Simulation summary

| compound | symmetry | functional | average Bader charge of Ag [e] | average Bader charge of As [e] | average Bader charge of Se [e] |
|---|---|---|---|---|---|
| monoclinic Ag4AsSe3 | #9 | r2SCAN meta-GGA | 0.28 | 0.33 | -0.49 |